Calculated properties

1. PbZn4S3Se2 (No. 160): DFT (PBEsol) hole mass (harmonic mean over directions) 0.452 m_e
2. C52H46O4 (No. 2): rVV10 (remark: doubtful: the cell isn't fully relaxed) hole mass (harmonic mean over directions) 2.377 m_e
3. C18H10Cl2O2Se2 (No. 2): r2SCAN+rVV10 hole mass (harmonic mean over directions) 5.683 m_e
4. HfSn2SiO8 (No. 71): DFT (PBEsol) hole mass (harmonic mean over directions) 1.609 m_e, shear modulus (Hill average) 94.17 GPa, Young's modulus (Hill average) 245.7 GPa, highest zone-centre vibration of the computed cell 830.3 cm⁻¹, energy of mixing from Sn3SiO8 and Hf3SiO8 in the Immm structure 13.46 meV/atom, Poisson's ratio (Hill average) 0.305